{"formula": "Al2Au8Nb", "sg": "C2/m", "xc": "DFT (r2SCAN)", "optical absorption per unit volume of a small spherical particle in water between 400 and 700 nm [μm²/μm³]": 15, "optical absorption per unit volume of a small spherical particle in water between 700 and 1350 nm [μm²/μm³]": 3.9}
{"formula": "ordered Ba0.5Ca2.5Mg2", "sg": "P4/mmm", "xc": "DFT (r2SCAN)", "optical absorption per unit volume of a small spherical particle in water between 400 and 700 nm [μm²/μm³]": 40, "optical absorption per unit volume of a small spherical particle in water between 700 and 1350 nm [μm²/μm³]": 7.2}
{"formula": "AuAgMg2", "sg": "P4/mmm", "xc": "DFT (r2SCAN)", "optical absorption per unit volume of a small spherical particle in water between 400 and 700 nm [μm²/μm³]": 11, "optical absorption per unit volume of a small spherical particle in water between 700 and 1350 nm [μm²/μm³]": 1.8}
{"formula": "TiNbNi", "sg": "Ima2", "xc": "DFT (r2SCAN)", "optical absorption per unit volume of a small spherical particle in water between 400 and 700 nm [μm²/μm³]": 13, "optical absorption per unit volume of a small spherical particle in water between 700 and 1350 nm [μm²/μm³]": 3.4}
{"formula": "hexagonal close-packed Na", "xc": "DFT (r2SCAN)", "optical absorption per unit volume of a small spherical particle in water between 400 and 700 nm [μm²/μm³]": 194, "optical absorption per unit volume of a small spherical particle in water between 700 and 1350 nm [μm²/μm³]": 1.1}
{"formula": "Y3Rh5B2", "sg": "P4/mbm", "xc": "DFT (r2SCAN)", "optical absorption per unit volume of a small spherical particle in water between 400 and 700 nm [μm²/μm³]": 19, "optical absorption per unit volume of a small spherical particle in water between 700 and 1350 nm [μm²/μm³]": 5.6}
{"formula": "GaIrLa", "sg": "P-62m", "xc": "DFT (r2SCAN)", "optical absorption per unit volume of a small spherical particle in water between 400 and 700 nm [μm²/μm³]": 14, "optical absorption per unit volume of a small spherical particle in water between 700 and 1350 nm [μm²/μm³]": 5.1}
{"formula": "NiPd3Te2", "sg": "Ibam", "xc": "DFT (r2SCAN)", "optical absorption per unit volume of a small spherical particle in water between 400 and 700 nm [μm²/μm³]": 22, "optical absorption per unit volume of a small spherical particle in water between 700 and 1350 nm [μm²/μm³]": 6.5}
{"formula": "SnGa2In2", "sg": "C2/m", "xc": "DFT (r2SCAN)", "optical absorption per unit volume of a small spherical particle in water between 400 and 700 nm [μm²/μm³]": 5.6, "optical absorption per unit volume of a small spherical particle in water between 700 and 1350 nm [μm²/μm³]": 1.7}
{"formula": "YAg6Ge2", "sg": "P4/mmm", "xc": "DFT (r2SCAN)", "optical absorption per unit volume of a small spherical particle in water between 400 and 700 nm [μm²/μm³]": 25, "optical absorption per unit volume of a small spherical particle in water between 700 and 1350 nm [μm²/μm³]": 4.5}
{"formula": "Ba8PdAu2N", "sg": "Cmmm", "xc": "DFT (r2SCAN)", "optical absorption per unit volume of a small spherical particle in water between 400 and 700 nm [μm²/μm³]": 39, "optical absorption per unit volume of a small spherical particle in water between 700 and 1350 nm [μm²/μm³]": 10}
{"formula": "Pt4Lu3", "sg": "R-3", "xc": "DFT (r2SCAN)", "optical absorption per unit volume of a small spherical particle in water between 400 and 700 nm [μm²/μm³]": 17, "optical absorption per unit volume of a small spherical particle in water between 700 and 1350 nm [μm²/μm³]": 4.6}
{"formula": "ordered Sr0.25Ca0.75Au", "sg": "P4/mmm", "xc": "DFT (r2SCAN)", "optical absorption per unit volume of a small spherical particle in water between 400 and 700 nm [μm²/μm³]": 37, "optical absorption per unit volume of a small spherical particle in water between 700 and 1350 nm [μm²/μm³]": 6.4}
{"formula": "YFeSb2", "sg": "P4/nmm", "xc": "DFT (r2SCAN)", "optical absorption per unit volume of a small spherical particle in water between 400 and 700 nm [μm²/μm³]": 15, "optical absorption per unit volume of a small spherical particle in water between 700 and 1350 nm [μm²/μm³]": 5.8}
{"formula": "Pt2MgCaSi2", "sg": "P-3m1", "xc": "DFT (r2SCAN)", "optical absorption per unit volume of a small spherical particle in water between 400 and 700 nm [μm²/μm³]": 26, "optical absorption per unit volume of a small spherical particle in water between 700 and 1350 nm [μm²/μm³]": 3.9}
{"formula": "Au4RhSc", "sg": "C2/m", "xc": "DFT (r2SCAN)", "optical absorption per unit volume of a small spherical particle in water between 400 and 700 nm [μm²/μm³]": 14, "optical absorption per unit volume of a small spherical particle in water between 700 and 1350 nm [μm²/μm³]": 5.6}
{"formula": "Ni5Ce", "sg": "P6/mmm", "xc": "DFT (r2SCAN)", "optical absorption per unit volume of a small spherical particle in water between 400 and 700 nm [μm²/μm³]": 13, "optical absorption per unit volume of a small spherical particle in water between 700 and 1350 nm [μm²/μm³]": 3.2}
{"formula": "AuPtBa2As2", "sg": "P-6m2", "xc": "r2SCAN+rVV10", "optical absorption per unit volume of a small spherical particle in water between 400 and 700 nm [μm²/μm³]": 19, "optical absorption per unit volume of a small spherical particle in water between 700 and 1350 nm [μm²/μm³]": 6.0}
{"formula": "Ir6YGe4", "sg": "P-6m2", "xc": "DFT (r2SCAN)", "optical absorption per unit volume of a small spherical particle in water between 400 and 700 nm [μm²/μm³]": 11, "optical absorption per unit volume of a small spherical particle in water between 700 and 1350 nm [μm²/μm³]": 4.6}
{"formula": "ZnIrNi", "sg": "I4mm", "xc": "DFT (r2SCAN)", "optical absorption per unit volume of a small spherical particle in water between 400 and 700 nm [μm²/μm³]": 13, "optical absorption per unit volume of a small spherical particle in water between 700 and 1350 nm [μm²/μm³]": 3.3}
{"formula": "Zn12IrMg6", "sg": "R-3", "xc": "DFT (r2SCAN)", "optical absorption per unit volume of a small spherical particle in water between 400 and 700 nm [μm²/μm³]": 11, "optical absorption per unit volume of a small spherical particle in water between 700 and 1350 nm [μm²/μm³]": 2.5}
{"formula": "Hf2ZrSi", "sg": "Cmcm", "xc": "DFT (r2SCAN)", "optical absorption per unit volume of a small spherical particle in water between 400 and 700 nm [μm²/μm³]": 16, "optical absorption per unit volume of a small spherical particle in water between 700 and 1350 nm [μm²/μm³]": 4.5}
{"formula": "ordered Hf0.5Ti0.5Ni2", "sg": "F-43m", "xc": "DFT (r2SCAN)", "optical absorption per unit volume of a small spherical particle in water between 400 and 700 nm [μm²/μm³]": 14, "optical absorption per unit volume of a small spherical particle in water between 700 and 1350 nm [μm²/μm³]": 2.5}
{"formula": "Y6SbAs3P2", "sg": "C2/m", "xc": "DFT (r2SCAN)", "optical absorption per unit volume of a small spherical particle in water between 400 and 700 nm [μm²/μm³]": 12, "optical absorption per unit volume of a small spherical particle in water between 700 and 1350 nm [μm²/μm³]": 4.2}